Task: estimate the r2SCAN result for monoclinic Al₄Ge₃O₁₂ [C2/m] (temperature: 300).
Answer: lattice thermal conductivity along the most conductive direction at 300 K (BTE, r2SCAN) 38.04 W/(m·K), κL (avg., isotopically pure, 300 K, r2SCAN-BTE) 24.52 W/(m·K), four-phonon contribution to the total scattering rate of heat-carrying phonons at 300 K (BTE, r2SCAN) 2.3 %, κ-weighted median phonon MFP (r2SCAN, BTE, 300 K) 64.1 nm, lattice thermal conductivity along the a axis at 300 K from the Boltzmann transport equation with r2SCAN 17.37 W/(m·K) and κL along b at 300 K (r2SCAN, phonon BTE) 38.04 W/(m·K)

Task: estimate the r2SCAN result for chalcopyrite magnesium silicon phosphide [I4̄2d].
Answer: lattice thermal conductivity along the most conductive direction at 300 K (BTE, r2SCAN) 26.58 W/(m·K)

Q: What does r2SCAN give for monoclinic Ba₄Ca₂NdAgHf₈O₂₄ [Pm] (temperature: 300)?
A: The lattice thermal conductivity along the most conductive direction at 300 K (BTE, r2SCAN) is 2.04 W/(m·K), the κL (avg., isotopically pure, 300 K, r2SCAN-BTE) is 1.94 W/(m·K), the four-phonon contribution to the total scattering rate of heat-carrying phonons at 300 K (BTE, r2SCAN) is 14.9 %, the κ-weighted median phonon MFP (r2SCAN, BTE, 300 K) is 8.5 nm, the lattice thermal conductivity along the a axis at 300 K from the Boltzmann transport equation with r2SCAN is 2.00 W/(m·K) and the κL along b at 300 K (r2SCAN, phonon BTE) is 1.80 W/(m·K).

Task: estimate the r2SCAN result for Ca2NdTaO6 [Pc].
Answer: lattice thermal conductivity along the most conductive direction at 300 K (BTE, r2SCAN) 1.88 W/(m·K)

Task: estimate the r2SCAN result for rhombohedral calcium magnesium oxide [R3̄m] (temperature: 300, grain: 20).
Answer: lattice thermal conductivity along the most conductive direction at 300 K (BTE, r2SCAN) 16.28 W/(m·K), κL (avg., isotopically pure, 300 K, r2SCAN-BTE) 15.31 W/(m·K), four-phonon contribution to the total scattering rate of heat-carrying phonons at 300 K (BTE, r2SCAN) 10.6 %, κ-weighted median phonon MFP (r2SCAN, BTE, 300 K) 18.2 nm, lattice thermal conductivity along the a axis at 300 K from the Boltzmann transport equation with r2SCAN 14.05 W/(m·K) and κL along b at 300 K (r2SCAN, phonon BTE) 14.05 W/(m·K)

Task: estimate the r2SCAN result for CaTiTa3V2Co2Ru4Sb7 [R3m] (temperature: 300).
Answer: lattice thermal conductivity along the most conductive direction at 300 K (BTE, r2SCAN) 8.95 W/(m·K), κL (avg., isotopically pure, 300 K, r2SCAN-BTE) 6.95 W/(m·K), four-phonon contribution to the total scattering rate of heat-carrying phonons at 300 K (BTE, r2SCAN) 3.7 %, κ-weighted median phonon MFP (r2SCAN, BTE, 300 K) 51.0 nm, lattice thermal conductivity along the a axis at 300 K from the Boltzmann transport equation with r2SCAN 8.95 W/(m·K) and κL along b at 300 K (r2SCAN, phonon BTE) 8.95 W/(m·K)

Q: What does r2SCAN give for monoclinic Y₄GeSi₃O₁₄ [Pm] (temperature: 300)?
A: The lattice thermal conductivity along the most conductive direction at 300 K (BTE, r2SCAN) is 7.05 W/(m·K), the κL (avg., isotopically pure, 300 K, r2SCAN-BTE) is 6.58 W/(m·K), the four-phonon contribution to the total scattering rate of heat-carrying phonons at 300 K (BTE, r2SCAN) is 3.5 %, the κ-weighted median phonon MFP (r2SCAN, BTE, 300 K) is 66.5 nm, the lattice thermal conductivity along the a axis at 300 K from the Boltzmann transport equation with r2SCAN is 6.81 W/(m·K) and the κL along b at 300 K (r2SCAN, phonon BTE) is 6.28 W/(m·K).

Task: estimate the r2SCAN result for Cd4ZnSe5 [I-4] (temperature: 300).
Answer: lattice thermal conductivity along the most conductive direction at 300 K (BTE, r2SCAN) 5.59 W/(m·K), κL (avg., isotopically pure, 300 K, r2SCAN-BTE) 5.39 W/(m·K), four-phonon contribution to the total scattering rate of heat-carrying phonons at 300 K (BTE, r2SCAN) 21.1 %, κ-weighted median phonon MFP (r2SCAN, BTE, 300 K) 188.7 nm, lattice thermal conductivity along the a axis at 300 K from the Boltzmann transport equation with r2SCAN 5.59 W/(m·K) and κL along b at 300 K (r2SCAN, phonon BTE) 5.59 W/(m·K)

Task: estimate the r2SCAN result for monoclinic PmTiO₃Cl [C2/m].
Answer: lattice thermal conductivity along the most conductive direction at 300 K (BTE, r2SCAN) 3.18 W/(m·K)

Task: estimate the r2SCAN+rVV10 result for monoclinic Mg₂HgTe₃ [Cc].
Answer: lattice thermal conductivity along the most conductive direction at 300 K (BTE, r2SCAN) 1.29 W/(m·K)

Task: estimate the r2SCAN+rVV10 result for orthorhombic AgSbTe [Pnma] (temperature: 300) (remark: without scattering by electrons).
Answer: lattice thermal conductivity along the most conductive direction at 300 K (BTE, r2SCAN) 1.39 W/(m·K), κL (avg., isotopically pure, 300 K, r2SCAN-BTE) 1.03 W/(m·K), lattice thermal conductivity along the a axis at 300 K from the Boltzmann transport equation with r2SCAN 0.77 W/(m·K), κL along b at 300 K (r2SCAN, phonon BTE) 1.39 W/(m·K) and c-axis phonon thermal conductivity κph at T = 300 K (Boltzmann transport equation, r²SCAN meta-GGA) 0.91 W/(m·K)

Task: estimate the r2SCAN+rVV10 result for ZnCoS2 [P-4m2] (temperature: 300) (remark: without scattering by spins).
Answer: lattice thermal conductivity along the most conductive direction at 300 K (BTE, r2SCAN) 45.24 W/(m·K), κL (avg., isotopically pure, 300 K, r2SCAN-BTE) 47.61 W/(m·K), lattice thermal conductivity along the a axis at 300 K from the Boltzmann transport equation with r2SCAN 45.24 W/(m·K), κL along b at 300 K (r2SCAN, phonon BTE) 45.24 W/(m·K) and c-axis phonon thermal conductivity κph at T = 300 K (Boltzmann transport equation, r²SCAN meta-GGA) 40.22 W/(m·K)

Task: estimate the r2SCAN result for orthorhombic CdBeSe₂ [Pna2₁].
Answer: lattice thermal conductivity along the most conductive direction at 300 K (BTE, r2SCAN) 7.06 W/(m·K)

Task: estimate the r2SCAN result for rhombohedral Rb₄Zn₇Pb₆Sb₁₀ [R3c] (temperature: 300).
Answer: lattice thermal conductivity along the most conductive direction at 300 K (BTE, r2SCAN) 0.57 W/(m·K), κL (avg., isotopically pure, 300 K, r2SCAN-BTE) 0.55 W/(m·K), four-phonon contribution to the total scattering rate of heat-carrying phonons at 300 K (BTE, r2SCAN) 15.0 %, κ-weighted median phonon MFP (r2SCAN, BTE, 300 K) 37.3 nm, lattice thermal conductivity along the a axis at 300 K from the Boltzmann transport equation with r2SCAN 0.55 W/(m·K) and κL along b at 300 K (r2SCAN, phonon BTE) 0.55 W/(m·K)

Q: What does r2SCAN give for monoclinic ZrSnO₄ [P2/c] (temperature: 300, grain: 20)?
A: The lattice thermal conductivity along the most conductive direction at 300 K (BTE, r2SCAN) is 14.43 W/(m·K), the κL (avg., isotopically pure, 300 K, r2SCAN-BTE) is 12.97 W/(m·K), the four-phonon contribution to the total scattering rate of heat-carrying phonons at 300 K (BTE, r2SCAN) is 2.7 %, the κ-weighted median phonon MFP (r2SCAN, BTE, 300 K) is 50.0 nm, the lattice thermal conductivity along the a axis at 300 K from the Boltzmann transport equation with r2SCAN is 14.30 W/(m·K) and the κL along b at 300 K (r2SCAN, phonon BTE) is 10.26 W/(m·K).

Q: What does r2SCAN+rVV10 give for tetragonal Be₂TeSe [P4̄m2] (temperature: 300)?
A: The lattice thermal conductivity along the most conductive direction at 300 K (BTE, r2SCAN) is 54.00 W/(m·K), the κL (avg., isotopically pure, 300 K, r2SCAN-BTE) is 73.61 W/(m·K), the four-phonon contribution to the total scattering rate of heat-carrying phonons at 300 K (BTE, r2SCAN) is 6.4 %, the κ-weighted median phonon MFP (r2SCAN, BTE, 300 K) is 126.4 nm, the lattice thermal conductivity along the a axis at 300 K from the Boltzmann transport equation with r2SCAN is 54.00 W/(m·K) and the κL along b at 300 K (r2SCAN, phonon BTE) is 54.00 W/(m·K).